Simulation summary

Q: What does GGA-PBEsol give for SrCuAgGeS3Se (P1) (at 2 GPa)?
A: The wavenumber of the lowest-lying optical phonon at the Brillouin zone centre (negative if imaginary) is 43.25 cm-1.

Q: What does r²SCAN give for the calcium zirconium titanium oxide CaZrTi2O7 (C2)?
A: The wavenumber of the lowest-lying optical phonon at the Brillouin zone centre (negative if imaginary) is 80.22 cm-1, the average electronic part of the relative permittivity is 4.085 and the static refractive index n(0) averaged over directions is 2.021.

Q: What does PET-MAD-S 1.6+D3(BJ) (machine-learned potential) give for LaFClI (R3m) (+0.75% biaxial strain in the (0001) plane)?
A: The wavenumber of the lowest-lying optical phonon at the Brillouin zone centre (negative if imaginary) is 76.35 cm-1.

Task: estimate the r²SCAN result for Ga4AlBN6 (R3) (-2% uniaxial deformation along [0001]).
Answer: wavenumber of the lowest-lying optical phonon at the Brillouin zone centre (negative if imaginary) 166.9 cm-1, average electronic part of the relative permittivity 5.126, static refractive index n(0) averaged over directions 2.264 and Δn (ne − no) 0.035

Q: What does GGA-PBEsol give for intermetallic LaZnGa (P63/mmc)?
A: The wavenumber of the lowest-lying optical phonon at the Brillouin zone centre (negative if imaginary) is -121.7 cm-1.

Q: What does GGA-PBEsol give for intermetallic SrLa (P-6m2)?
A: The wavenumber of the lowest-lying optical phonon at the Brillouin zone centre (negative if imaginary) is 54.52 cm-1.

Q: What does SevenNet-l3i5 (machine-learned potential) give for AgMn2SbTe4 (I-42m) (remark: not the ground state)?
A: The wavenumber of the lowest-lying optical phonon at the Brillouin zone centre (negative if imaginary) is 31.90 cm-1.

Task: estimate the HISS+SOC result for ordered Sn1.5Si1.5N4 (R-3m).
Answer: wavenumber of the lowest-lying optical phonon at the Brillouin zone centre (negative if imaginary) 180.9 cm-1

Task: estimate the GGA-PBEsol result for intermetallic ScAg2Ga (P4/mmm).
Answer: wavenumber of the lowest-lying optical phonon at the Brillouin zone centre (negative if imaginary) 85.15 cm-1

Q: What does HISS give for 1T-palladium diselenide?
A: The wavenumber of the lowest-lying optical phonon at the Brillouin zone centre (negative if imaginary) is 162.6 cm-1.

Q: What does r²SCAN give for LaAuPd2 (R3m) (on the lattice of LaAuCu2)?
A: The wavenumber of the lowest-lying optical phonon at the Brillouin zone centre (negative if imaginary) is 55.96 cm-1.

Task: estimate the GGA-PBEsol result for BaZnAsH (P3m1).
Answer: wavenumber of the lowest-lying optical phonon at the Brillouin zone centre (negative if imaginary) 107.1 cm-1

Q: What does MACE-MPA-0 (machine-learned potential) give for intermetallic La2Ni2Al (Immm)?
A: The wavenumber of the lowest-lying optical phonon at the Brillouin zone centre (negative if imaginary) is 62.96 cm-1.

Task: estimate the PET-OMat-S (machine-learned potential) result for the nickel zinc carbide Ni6Zn2C (Fm-3m).
Answer: wavenumber of the lowest-lying optical phonon at the Brillouin zone centre (negative if imaginary) 104.1 cm-1

Q: What does r2SCAN+D3(BJ) give for HfSn2S6 (P-31m) (on the lattice of HfTi2S6)?
A: The wavenumber of the lowest-lying optical phonon at the Brillouin zone centre (negative if imaginary) is 31.74 cm-1.

Task: estimate the r²SCAN result for the lead tin zinc telluride PbSn2ZnTe4 (C2/m) (cell parameters taken from CdSn2ZnTe4).
Answer: wavenumber of the lowest-lying optical phonon at the Brillouin zone centre (negative if imaginary) 35.42 cm-1

Task: estimate the HISS result for the potassium copper oxide KCuO (I4/mmm).
Answer: wavenumber of the lowest-lying optical phonon at the Brillouin zone centre (negative if imaginary) 64.68 cm-1

Task: estimate the SevenNet-l3i5 (machine-learned potential) result for ordered Mg0.5Zn0.5S0.75Te0.25 (R3m).
Answer: wavenumber of the lowest-lying optical phonon at the Brillouin zone centre (negative if imaginary) 30.75 cm-1

Task: estimate the GGA-PBEsol result for D022 VPd3 (-1% biaxial strain parallel to (001)).
Answer: wavenumber of the lowest-lying optical phonon at the Brillouin zone centre (negative if imaginary) 152.8 cm-1

Q: What does GGA-PBEsol give for Ag2Ga2S3Te (C2) (+3% biaxial strain in the (001) plane)?
A: The wavenumber of the lowest-lying optical phonon at the Brillouin zone centre (negative if imaginary) is 34.32 cm-1.

Task: estimate the SevenNet-l3i5 (machine-learned potential) result for intermetallic Rh2Ni3 (Immm).
Answer: wavenumber of the lowest-lying optical phonon at the Brillouin zone centre (negative if imaginary) 89.36 cm-1

Task: estimate the GGA-PBEsol result for Fr5HF4 (I4/m).
Answer: wavenumber of the lowest-lying optical phonon at the Brillouin zone centre (negative if imaginary) 37.32 cm-1, average electronic part of the relative permittivity 2.859, static refractive index n(0) averaged over directions 1.691 and Δn (ne − no) 0.015

Q: What does GGA-PBEsol give for the lithium cadmium gallium sulfide LiCd2GaS4 (I-42m) ((001) in-plane biaxial strain of +3%, no out-of-plane cell relaxation)?
A: The wavenumber of the lowest-lying optical phonon at the Brillouin zone centre (negative if imaginary) is 65.12 cm-1.

Task: estimate the PET-OMat-S+D3(BJ) (machine-learned potential) result for PbCdBr2I2 (C2/m) (+2.25% shear strain between [010] and [001]).
Answer: wavenumber of the lowest-lying optical phonon at the Brillouin zone centre (negative if imaginary) 29.70 cm-1

Q: What does MACE-MPA-0 (machine-learned potential) give for the chromium tantalum niobium nitride CrTa2NbN4 (R3m)?
A: The wavenumber of the lowest-lying optical phonon at the Brillouin zone centre (negative if imaginary) is -47.42 cm-1.

Q: What does r²SCAN give for ordered Ga0.375Al0.625As (P3m1)?
A: The wavenumber of the lowest-lying optical phonon at the Brillouin zone centre (negative if imaginary) is 33.53 cm-1, the orientation-averaged phonon thermal conductivity at 300 K is 37.88 W m-1 K-1, the lattice thermal conductivity perpendicular to the c axis at 300 K is 44.28 W m-1 K-1, the lattice contribution to the c-axis thermal conductivity at 300 K is 25.10 W m-1 K-1 and the directionally averaged lattice thermal conductivity at 300 K without isotope scattering is 38.40 W m-1 K-1.

Q: What does GGA-PBEsol give for the lithium strontium antimonide Li4SrSb2 (R-3m) (under +3% shear between [1-100] and [0001])?
A: The wavenumber of the lowest-lying optical phonon at the Brillouin zone centre (negative if imaginary) is 64.77 cm-1.

Q: What does HSE give for Sc2GeSe (R-3m) (under +2.25% shear between [0001] and [1-100])?
A: The wavenumber of the lowest-lying optical phonon at the Brillouin zone centre (negative if imaginary) is 137.1 cm-1.

Q: What does GGA-PBEsol give for ZrAgAl (P-6m2)?
A: The wavenumber of the lowest-lying optical phonon at the Brillouin zone centre (negative if imaginary) is 107.8 cm-1.

Task: estimate the GGA-PBEsol result for BaSr2CaSe4 (Cmmm).
Answer: wavenumber of the lowest-lying optical phonon at the Brillouin zone centre (negative if imaginary) 62.56 cm-1, average electronic part of the relative permittivity 5.589 and static refractive index n(0) averaged over directions 2.364

Q: What does MACE-MPA-0 (machine-learned potential) give for intermetallic Hf5Ag (P4/mmm)?
A: The wavenumber of the lowest-lying optical phonon at the Brillouin zone centre (negative if imaginary) is 50.77 cm-1.

Task: estimate the rVV10 result for sulphur dioxide (SO2) (P212121) (at 2 GPa).
Answer: wavenumber of the lowest-lying optical phonon at the Brillouin zone centre (negative if imaginary) 73.41 cm-1